GdO6VYb2 in C2/m, monoclinic by r²SCAN+U -> energy of formation -3.24 eV/atom
NbRe4 in I4/mmm, tetragonal by DFT (PBEsol) -> density of states within about 0.2 eV of the Fermi level 0.888 states/eV per atom, shear modulus (Hill average) 132.4 GPa, Young's modulus (Hill average) 351.4 GPa, elastic constant C11 461.2 GPa, elastic constant C12 277.1 GPa, elastic constant C13 275.4 GPa
Fe2Pd8Ti in C2/m, monoclinic by HSE06 hybrid DFT -> calculated band gap 0.00 eV
Gd2MoO6 in I-42m, tetragonal by r²SCAN and HSE06 -> elastic constant (C11) 158 GPa, elastic constant (C12) 107 GPa, elastic constant (C13) 104 GPa, elastic constant (C33) 208 GPa, elastic constant (C44) 12.3 GPa, elastic constant (C66) 74.7 GPa